Calculated properties

Within r2SCAN, Sc4Ti3O12 in P-1 is found to have a unit cell volume (38 atoms) of 407.7 Å³. Al<sub>8</sub>Sb<sub>5</sub>As<sub>3</sub> in R3 was studied in PBEsol, where its unit cell volume (hexagonal axes) equals 1163 Å³ and its number of formula units Z equals 3. Te<sub>2</sub>GeO<sub>6</sub> in P2<sub>1</sub>/c was studied in PBEsol, where its unit cell volume equals 266.2 Å³ and its number of atoms in the cell equals 18. Within r2SCAN, Y2S3 in Pnma is found to have a unit cell volume (Z = 4) of 433.0 Å³ and a volume per atom of 21.65 Å³. Within r2SCAN, Ti2FeNiSn2 in P-4m2 is found to have a unit cell volume (6 atoms) of 107.2 Å³ and a volume per atom of 17.87 Å³. NaLiTeCl<sub>6</sub> in P-31c was studied in r²SCAN+rVV10, where its unit cell volume equals 441.0 Å³ and its number of atoms in the cell equals 18. Within PBE, LiBa2As in P63/mmc is found to have a unit cell volume (Z = 2) of 309.3 Å³. Within WC, BaPbSn<sub>2</sub>O<sub>6</sub> in P4/mmm is found to have a unit cell volume (Z = 1) of 140.9 Å³ and a volume per atom of 14.09 Å³. Within r2SCAN, Hf2ZnN in Cmcm is found to have a unit cell volume (Z = 4) of 239.4 Å³ and a volume per atom of 14.96 Å³. Ta<sub>3</sub>VO<sub>10</sub> in Pm was studied in r2SCAN, where its unit cell volume equals 187.8 Å³, its number of atoms in the cell equals 14 and its volume per atom equals 13.41 Å³. Within r²SCAN+U, Mn2O2(SO4) in R3m is found to have a unit cell volume (hexagonal axes) of 742.5 Å³ and a number of atoms in the cell of 54. Ca<sub>2</sub>AuIn in P4/mmm was studied in PBE, where its unit cell volume equals 106.2 Å³ and its number of formula units Z equals 1. Pd<sub>4</sub>Au in Immm was studied in PBEsol, where its unit cell volume equals 150.3 Å³ and its number of atoms in the cell equals 10. Ag<sub>3</sub>Cu in Pmmn was studied in EAM (force field), where its unit cell volume equals 128.7 Å³ and its number of formula units Z equals 2. ordered PdGa<sub>0.5</sub>Al<sub>0.5</sub> in Fm-3m was studied in r2SCAN, where its unit cell volume equals 229.0 Å³, its number of atoms in the cell equals 16 and its volume per atom equals 14.31 Å³. Within r²SCAN+rVV10, InGaP<sub>2</sub> in P3m1 is found to have a unit cell volume of 90.91 Å³ and a number of formula units Z of 1. C19H15ClN2O in P-1 was studied in r²SCAN+rVV10, where its unit cell volume (76 atoms) equals 746.3 Å³ and its volume per atom equals 9.820 Å³. VWN<sub>2</sub> in Pmn2<sub>1</sub> was studied in PBEsol, where its unit cell volume equals 89.17 Å³ and its number of formula units Z equals 2. Sc<sub>7</sub>Pd<sub>2</sub>Te<sub>2</sub> in Imm2 was studied in PBEsol, where its unit cell volume equals 478.6 Å³ and its number of formula units Z equals 2. Within r2SCAN, HfTa2TiSi4 in Pmm2 is found to have a unit cell volume of 128.8 Å³ and a number of formula units Z of 1. LiYbTe2 in P4/mmm was studied in HSE06, where its unit cell volume (Z = 1) equals 109.2 Å³. dicobalt carbide (Co<sub>2</sub>C) in Pnnm was studied in OFR2, where its unit cell volume equals 53.27 Å³ and its number of formula units Z equals 2. ZnTiSb<sub>2</sub> in R3m was studied in PBE+D3(BJ), where its unit cell volume (hexagonal axes) equals 287.1 Å³ and its number of formula units Z equals 3. Within r²SCAN+U+rVV10, ZnMn<sub>2</sub>WO<sub>6</sub> in R3 is found to have a unit cell volume (hexagonal axes, 30 atoms) of 333.0 Å³.